DFT results

r2SCAN meta-GGA run on rhombohedral Sr2InRh3O8 in R3m, at a temperature of 600 K finished: median phonon mean free path for heat conduction = 3.1 nm, median group velocity of heat-carrying phonons = 2.8 km/s, median heat-carrier lifetime = 1.1 ps
r2SCAN meta-GGA run on alpha-P3N5 in C2/c, at 600 K finished: median phonon mean free path for heat conduction = 2.9 nm, median group velocity of heat-carrying phonons = 4.1 km/s, median heat-carrier lifetime = 0.76 ps
r2SCAN meta-GGA run on monoclinic HfSi2O6 in C2/c, at a temperature of 300 K finished: median phonon mean free path for heat conduction = 47 nm, median group velocity of heat-carrying phonons = 3.1 km/s, median heat-carrier lifetime = 15 ps
r2SCAN meta-GGA run on rhombohedral Y2CS in R-3m, at a temperature of 300 K finished: median phonon mean free path for heat conduction = 32 nm, median group velocity of heat-carrying phonons = 3.2 km/s, median heat-carrier lifetime = 9.9 ps
r2SCAN meta-GGA run on hexagonal La3BeCrS7 in P63, at a temperature of 600 K finished: median phonon mean free path for heat conduction = 20 nm, median group velocity of heat-carrying phonons = 2.3 km/s, median heat-carrier lifetime = 7.9 ps
r²SCAN+rVV10 run on hexagonal ZnTe in P6422, at a temperature of 300 K finished: median phonon mean free path for heat conduction = 46 nm, median group velocity of heat-carrying phonons = 2.0 km/s, median heat-carrier lifetime = 23 ps
r2SCAN meta-GGA run on hexagonal La2OSeF2 in P63/m, at a temperature of 300 K finished: median phonon mean free path for heat conduction = 25 nm, median group velocity of heat-carrying phonons = 2.1 km/s, median heat-carrier lifetime = 11 ps
r2SCAN meta-GGA run on Mg3WN4 in Pmn21, at 300 K finished: median phonon mean free path for heat conduction = 210 nm, median group velocity of heat-carrying phonons = 3.4 km/s, median heat-carrier lifetime = 56 ps
r2SCAN meta-GGA run on monoclinic MgZn2TeO6 in C2/c, at a temperature of 600 K finished: median phonon mean free path for heat conduction = 14 nm, median group velocity of heat-carrying phonons = 2.8 km/s, median heat-carrier lifetime = 4.6 ps
r²SCAN+U run on rhombohedral MnSi(BO3)2 in R-3, at a temperature of 600 K finished: median phonon mean free path for heat conduction = 12 nm, median group velocity of heat-carrying phonons = 4.6 km/s, median heat-carrier lifetime = 2.6 ps
r2SCAN meta-GGA run on β-HgB4O7, at a temperature of 600 K finished: median phonon mean free path for heat conduction = 2.6 nm, median group velocity of heat-carrying phonons = 2.7 km/s, median heat-carrier lifetime = 0.87 ps
r²SCAN+U run on monoclinic MnHfO4 in P2/c, at a temperature of 300 K finished: median phonon mean free path for heat conduction = 5.9 nm, median group velocity of heat-carrying phonons = 2.6 km/s, median heat-carrier lifetime = 2.7 ps
r2SCAN meta-GGA run on V4Co5Sb5 in I-4, at 600 K finished: median phonon mean free path for heat conduction = 55 nm, median group velocity of heat-carrying phonons = 2.9 km/s, median heat-carrier lifetime = 16 ps
r2SCAN meta-GGA run on anticotunnite Mg2Si, at a temperature of 300 K finished: median phonon mean free path for heat conduction = 8.0 nm, median group velocity of heat-carrying phonons = 3.3 km/s, median heat-carrier lifetime = 2.3 ps
r²SCAN+U run on trigonal AgNiAuF6 in P-31c, at a temperature of 300 K finished: median phonon mean free path for heat conduction = 11 nm, median group velocity of heat-carrying phonons = 1.4 km/s, median heat-carrier lifetime = 5.7 ps
r2SCAN meta-GGA run on cubic CuCr4GeS8 in F-43m, at a temperature of 600 K finished: median phonon mean free path for heat conduction = 23 nm, median group velocity of heat-carrying phonons = 3.0 km/s, median heat-carrier lifetime = 7.7 ps
r²SCAN+rVV10 run on Sr2Ca3Sb4 in P21/c, at 300 K finished: median phonon mean free path for heat conduction = 17 nm, median group velocity of heat-carrying phonons = 2.0 km/s, median heat-carrier lifetime = 7.8 ps
r2SCAN meta-GGA run on orthorhombic Ti2GeSi3 in Pmmn, at a temperature of 600 K finished: median phonon mean free path for heat conduction = 11 nm, median group velocity of heat-carrying phonons = 3.3 km/s, median heat-carrier lifetime = 3.7 ps
r²SCAN+rVV10 run on trigonal SrMg2As2 in P-3m1, at a temperature of 600 K finished: median phonon mean free path for heat conduction = 19 nm, median group velocity of heat-carrying phonons = 2.6 km/s, median heat-carrier lifetime = 7.0 ps
r²SCAN+rVV10 run on Zn2GeTe4 in I-42m, at 600 K finished: median phonon mean free path for heat conduction = 42 nm, median group velocity of heat-carrying phonons = 1.7 km/s, median heat-carrier lifetime = 22 ps
r2SCAN meta-GGA run on monoclinic Gd5Ru2O12 in C2/m, at a temperature of 300 K finished: median phonon mean free path for heat conduction = 74 nm, median group velocity of heat-carrying phonons = 2.8 km/s, median heat-carrier lifetime = 22 ps
r2SCAN meta-GGA run on monoclinic Na3LiZnTeO6 in C2, at a temperature of 300 K finished: median phonon mean free path for heat conduction = 25 nm, median group velocity of heat-carrying phonons = 3.5 km/s, median heat-carrier lifetime = 6.1 ps
r2SCAN meta-GGA run on monoclinic InGa3N4 in Cm, at a temperature of 300 K finished: median phonon mean free path for heat conduction = 310 nm, median group velocity of heat-carrying phonons = 3.4 km/s, median heat-carrier lifetime = 82 ps
r2SCAN meta-GGA run on BaLaGaO4 in P212121, at 300 K finished: median phonon mean free path for heat conduction = 26 nm, median group velocity of heat-carrying phonons = 2.4 km/s, median heat-carrier lifetime = 8.7 ps
r2SCAN meta-GGA run on L12 Ni3Ge in Pm-3m, at 600 K finished: median phonon mean free path for heat conduction = 4.3 nm, median group velocity of heat-carrying phonons = 2.5 km/s, median heat-carrier lifetime = 1.6 ps
r2SCAN meta-GGA run on trigonal BiAlTeO6 in P312, at a temperature of 600 K finished: median phonon mean free path for heat conduction = 8.8 nm, median group velocity of heat-carrying phonons = 2.5 km/s, median heat-carrier lifetime = 4.1 ps
r2SCAN meta-GGA run on orthorhombic KAuO2 in Pmmm, at a temperature of 600 K finished: median phonon mean free path for heat conduction = 6.9 nm, median group velocity of heat-carrying phonons = 3.9 km/s, median heat-carrier lifetime = 2.2 ps